Calculated properties

BaInIO6 [P312], at 300 K by DFT-r2SCAN → upper cut-off frequency enclosing 50% of the integrated spectral thermal conductivity κ(ω) 55 cm-1, upper cut-off frequency enclosing 90% of the integrated spectral thermal conductivity κ(ω) 143 cm-1
HfLi3NaS4 [P-43m] by AM05 → hole effective mass (harmonic mean over directions) 2.022 m0, shear modulus (VRH average) 8.98 GPa, polycrystalline Young's modulus (Hill) 23.59 GPa, elastic constant C11 44.43 GPa, elastic constant C12 9.33 GPa, elastic constant C44 5.53 GPa
InRuY4 [F-43m] by DFT-r2SCAN → shortest Y–Ru bond length 2.77 Å, distance between nearest indium atoms 3.18 Å, shortest Y–In bond length 3.25 Å
dolomite CaMgC2O6 by DFT-r2SCAN → square root of the c-axis mean-square displacement (MSD) of Ca at 298 K 0.085 Å, root-mean-square displacement of calcium perpendicular to the c axis at 298 K 0.091 Å, square root of the c-axis mean-square displacement (MSD) of Mg at 298 K 0.086 Å, root-mean-square displacement of magnesium perpendicular to the c axis at 298 K 0.078 Å, square root of the c-axis mean-square displacement (MSD) of C at 298 K 0.084 Å, root-mean-square displacement of carbon perpendicular to the c axis at 298 K 0.076 Å
Ta2MgS4 [Imm2] by DFT-r2SCAN → bulk elastic modulus 99 GPa
WTlSbO6 [Ima2] by DFT-r2SCAN → energy above hull (E_hull) 0.0 meV atom⁻¹, atomization energy per atom 5.13 eV/atom, ρ_calc 7.35 g/cm³, E_form (SOC) -1.803 eV/atom
MoNb2HfC4 [C2/m] by DFT-PBEsol → N(E) within ~0.2 eV of EF 0.417 states/eV per atom
SrCaC2O6 [Pmc2_1] by DFT-r2SCAN → root-mean-square displacement of Sr along one axis at 0 K 0.041 Å, root-mean-square displacement of Ca along one axis at 0 K 0.050 Å, root-mean-square displacement of C along one axis at 0 K 0.053 Å, root-mean-square displacement of O along one axis at 0 K 0.064 Å